First-principles data

hexagonal MoS2(0001) grown on rhombohedral ZnSnF6(01-12) | r2SCAN+rVV10 | work of separation: 0.19 J/m² | shortest distance across: 2.98 Å | interface dipole: -0.17 eV
H-phase Ti2AlN(0001) grown on cubic Xe(111) | r2SCAN+rVV10 (remark: this method failed a lab check: work of separation) | work of separation: 0.176 J/m²
Ag15CdIn15MnS16Se16 in P2 | r2SCAN+rVV10 (remark: the magnetic order is undecided) | largest atomic moment: 4.22 μB | magnetisation: 0.04 T | lead of parallel spins over the best other order: 0.0 meV per magnetic atom
Ga3In3Mg in R-3 | DFT (r2SCAN) | calculated band gap: 0.00 eV
HfSc in Pmmn | DFT (r2SCAN) | permittivity at 633 nm (ε1): 6.7 | permittivity at 633 nm (ε2): 19
O6Re2Sb in C2/c, free holes | HSE06 + SOC | Seebeck coefficient at 600 K (doping 1e+18 per cm³): -7 μV/K | Seebeck coefficient at 600 K (doping 1e+19 per cm³): -7 μV/K | Seebeck coefficient at 600 K (doping 1e+20 per cm³): -7 μV/K | Seebeck coefficient at 600 K (doping 1e+21 per cm³): -10 μV/K
Li3Ni2O6Ti in C2 | r2SCAN+U | largest atomic moment: 1.67 μB | magnetisation: 0.00 T | lead of parallel spins over the best other order: -1 meV per magnetic atom
La3Ni in Pnma | DFT (r2SCAN) | elastic constant (C44): 8.5 GPa | elastic constant (C55): 12.8 GPa | elastic constant (C66): 12.4 GPa
Ga4PdRhSr2(001) surface in Amm2, terminated by Sr over 2 Ga and Rh and, on the other side, terminated by Sr over 2 Ga and Pd | DFT (r2SCAN) | mean surface energy: 0.79 J/m² | mean tensile surface stress averaged over directions: 0.5 N/m
CCaFe in P4/nmm | r2SCAN+rVV10 | exfoliation energy: 81.1 meV/Å² | exfoliation energy: 161 meV/atom | layer states at Fermi level: 0.43 per eV per atom | layer work function: 3.46 eV | layer net moment: 0.44 μB per formula unit
B1 NdS(100) grown on fcc Cu(111), lattice match 3 | r2SCAN+rVV10 | work of separation: 1.62 J/m² | shortest distance across: 2.77 Å | contact potential: -2.63 eV
K8SnSb4 in Fd-3m | r2SCAN+rVV10 | mean Bader charge (K): 0.73 e | mean Bader charge (Sn): 0.21 e | mean Bader charge (Sb): -1.52 e
K3Tl3CrBr8 in C2/m | r2SCAN+U+rVV10 | energy above hull: 48 meV/atom | density: 4.32 g/cm³ | formation energy with spin-orbit coupling: -1.287 eV/atom
chalcopyrite InGaP2 in I-42d | DFT (r2SCAN) | electronic permittivity: 9.60 | ionic permittivity: 2.60 | refractive index: 3.10 | birefringence: 0.020 | reflectance below the gap: 0.262 | electronic polarisability: 16.2 Å³ per formula unit
CdO2 in Pa-3, on the lattice of MgO2 | HSE06+BSE | binding energy of the lowest direct exciton: 0.882 eV | energy of the lowest bright exciton: 3.167 eV | refractive index at 589 nm with excitons: 1.968
As2SSe2 in P-1 | r2SCAN+rVV10 | electron density of states mass: 1.2 m_e | effective density of conduction states at 300 K: 3.2e+19 per cm³ | distance to the next conduction band: 0.16 eV | hole mass: 0.99 m_e | hole density of states mass: 1.9 m_e | effective density of valence states at 300 K: 6.8e+19 per cm³
CrSb4W in I422 | PBEsol+SOC | calculated band gap: 0.00 eV
tetragonal lanthanum orthovanadate in I4_1/amd, Zr_La defect | hybrid DFT (HSE06) (remark: further charges may be stable) | transition level above valence band (+1/0): 3.69 eV | transition level below conduction band (+1/0): 0.90 eV
Sc6Sb2AsSe3 in C2/m | DFT (r2SCAN) | states at the Fermi level per eV per atom of its element (Sc 3d): 0.73 | states at the Fermi level per eV per atom of its element (Sb 5s): 0.004 | states at the Fermi level per eV per atom of its element (Sb 5p): 0.094 | states at the Fermi level per eV per atom of its element (As 4s): 0.003 | states at the Fermi level per eV per atom of its element (As 4p): 0.038 | states at the Fermi level per eV per atom of its element (Se 4p): 0.057
B2 YZn(100) surface in Pm-3m, terminated by Zn over Y | DFT (r2SCAN) | work function: 4.26 eV
In3S8TiY3 in R-3m | HSE06 + SOC | undoped carriers of each sign (300 K): 2.2e+16 per cm³ | undoped carriers of each sign (600 K): 1.3e+18 per cm³ | undoped carriers of each sign (900 K): 7.1e+18 per cm³
Ag3Ba2Zn in Fmmm | DFT (r2SCAN) | absorption of a small sphere in water (400 to 700 nm): 36 μm²/μm³ | absorption of a small sphere in water (700 to 1350 nm): 7.2 μm²/μm³
Mg9Sr2Y in R-3m | DFT (r2SCAN) | reflectance (450 nm): 64 % | reflectance (550 nm): 63 % | reflectance (633 nm): 62 % | reflectance (650 nm): 62 %
Al11NO15 in P1, at 600 K | DFT (r2SCAN) | cubic forces at classical thermal displacements percent of harmonic: 17 | four phonon percent of heat carrying phonons scattering: 5 | tunnelling percent of conductivity: 12